Formula; Space group; Case; Method; Remark; Result
CuSeO4; C2/c, #15; -; DFT (r2SCAN); -; bulk elastic modulus 25 GPa
CuAu2ZnAl; P21/m, #11; -; DFT (r2SCAN); -; "Al 3p orbital occupancy per atom 2.6; mean energy of the filled aluminum 3p states measured from the Fermi level -4.52 eV"
Pd3S; Cmcm, #63; -; MACE-MPA-0 (machine-learned potential); -; enthalpy of formation -0.2 eV per atom
ThSnSe3; P21/m, #11; -; SCAN; -; calculated minimum vertical band gap 1.137 eV
FrAuS; Cmcm, #63; -; r²SCAN+D3(BJ)-ATM; -; "lowest q = 0 optical phonon frequency ν_opt (minus sign if imaginary) 25.67 cm^-1; ⟨ε∞⟩ 4.322; directionally averaged long-wavelength refractive index 2.079"
K3Ca2VF9; P-3m1, #164; -; r²SCAN+U; -; "electron density-of-states effective mass 0.35 m_e; 300 K effective density of conduction-band states NC 5.3e+18 per cm³; energy distance to the next-lowest conduction band with the same spin orientation 1.99 eV; separation between the spin-up and spin-down conduction band minima 0.10 eV; mh* 45 m_e; density of states effective mass of holes 32 m_e"
Zr2MoAg; P4/mmm, #123; -; N12; -; lowest q = 0 optical phonon frequency ν_opt (minus sign if imaginary) 83.65 cm^-1
InGaZnO4; P2/m, #10; H(i)-F(O) pair, compositionally ordered alloy; PBE0; -; binding energy (F(O)^• + H(i)^• → (F(O)–H(i))^••, > 0 is attractive) -0.09 eV
amorphous Al29.8Si8.1B4.7O36.8N20.7; -; -; r²SCAN+rVV10; a learned potential made the glass; "density 2.917 g/cm³; E 164.900 GPa; mean coordination of the cations 4.117; bond length averaged over all bonds 1.778 Å; ΔEf -2.375 eV per atom"
amorphous Ta71Ge5Te24 oxide; -; -; r²SCAN+rVV10; a learned potential made the glass; "density 6.855 g/cm³; E 79.087 GPa; mean coordination of the cations 5.309; bond length averaged over all bonds 1.954 Å; ΔEf -2.536 eV per atom"
SrPbAlNbO6; F-43m, #216; -; HSE06+BSE; -; "Eb^exc of the direct-exciton ground state 0.587 eV; refractive index n at 589 nm with electron-hole interaction 2.487"
dmitryivanovite (CaAl2O4); -; Ho(Ca), Wyckoff position 4e (0.47, 0.24, 0.15), at the chemical potential limit most favorable to the defect; r²SCAN with HSE06 band edges; further charges may be stable; "charge-state +1 formation energy (EF at the VB maximum) -3.94 eV; charge-state 0 formation energy (EF at the VB maximum) 1.86 eV; charge-state -1 formation energy (EF at the VB maximum) 8.57 eV"